Simulation summary

HfNiSi₄ (space group #166) by MS0 → ΔHf -0.2 eV/atom
RbCuO2 (space group C2/c) by N12 (remark: doubtful: it includes the strain energy of another functional's geometry) → ΔHf -0.9 eV/atom
HfCoIn₅ (space group #123) by r2SCAN → ΔHf -0.1 eV/atom
HfTa₃Nb₄ (space group #123) by HSE06 → ΔHf 0.1 eV/atom
SrCoNi (space group Imma) by r2SCAN → ΔHf 0.3 eV/atom
Cd0.125Zn0.875GeP2 (space group I-42d), random alloy by r2SCAN → ΔHf -0.3 eV/atom
Sr₂HfPt₄Ga₃ (space group #115) by SevenNet-l3i5 (machine-learned potential) → ΔHf -0.9 eV/atom
Rb2TbHoO4 (space group P2/m) by r2SCAN → ΔHf -3.0 eV/atom
KHgF2 (space group Pm) by r2SCAN → ΔHf -2.1 eV/atom
Ca₂ZnO₃ (space group #71) by TM → ΔHf -2.5 eV/atom
CaNi₂O(PO₄)₂ (space group #62) by r2SCAN+U → ΔHf -2.1 eV/atom
La₃Al₂Sn₃ (space group #63) by r2SCAN → ΔHf -0.7 eV/atom